Simulation summary

Compound & Symmetry & Case & Functional & Remark & Result \\
\hline
Sr$_{4}$As$_{2}$O & I4/mmm & H$_{i}$ center & DD-RSH-CAM & - & (+1/-1) charge transition level above the VBM 1.12 eV; (+1/-1) charge transition level below the CBM 0.95 eV \\
Sc$_{4}$In$_{2}$O$_{9}$ & P$\bar{3}$c1 & Cr$_{Sc}$ center & HSE06 hybrid DFT & - & (0/-1) charge transition level above the VBM 4.69 eV; (0/-1) charge transition level below the CBM 0.74 eV \\
Sr$_{9}$Cu$_{2}$Zn$_{4}$O$_{14}$ & C2/m & Li$_{Zn}$ center, Wyckoff site 4i, x = 0.39, y = 0, z = 0.8 & r2SCAN with HSE06 band edges & further charges may be stable & (0/-1) charge transition level above the VBM 0.89 eV; (0/-1) charge transition level below the CBM 2.75 eV \\
wolframite InTaO4 & P2/c & interstitial H & DD-RSH-CAM & - & (+1/0) charge transition level above the VBM 5.60 eV; (+1/0) charge transition level below the CBM 0.90 eV; (0/-1) charge transition level above the VBM 6.04 eV; (0/-1) charge transition level below the CBM 0.46 eV \\